First-principles data

With r2SCAN, we obtain for Zr3N [R-3c] a formation energy of -1.02 eV per atom.
Calculations on the (11-20) surface plane of YScO2 [R-3m] (film thickness 10.6 Å) with PBEsol yield a work function of 2.56 eV.
Calculations on cubic LaSe(100)/cubic GaSb(100) with r2SCAN+rVV10 (remark: this method failed a lab check: work of separation) yield a work of separation of 1.47 J/m².
With r2SCAN, we obtain for Nb3Ge2Sn [P3m1] a lowest optical phonon at the zone centre (negative if imaginary) of 24.80 cm⁻¹.
With r2SCAN, we obtain for V5Pt4Ga [P4/mmm] a resistivity times mean free path along worst axis of 42.4 ×10⁻¹⁶ Ω m².
Calculations on YCuSn [P4/nmm] with HSE06 yield a bulk modulus of 78 GPa.
With r2SCAN, we obtain for Mn2Pd2Au5 [Cc] a mean Bader charge (Mn) of 1.03 e, a mean Bader charge (Pd) of -0.16 e and a mean Bader charge (Au) of -0.35 e.
With HSE06 + spin-orbit coupling, we obtain for holes in Cu3VTeS3 [R3m] a Seebeck coefficient at 300 K (doping 1e+18 per cm³) of 420 μV/K, a Seebeck coefficient at 300 K (doping 1e+19 per cm³) of 228 μV/K, a Seebeck coefficient at 300 K (doping 1e+20 per cm³) of 84 μV/K and a Seebeck coefficient at 300 K (doping 1e+21 per cm³) of 47 μV/K.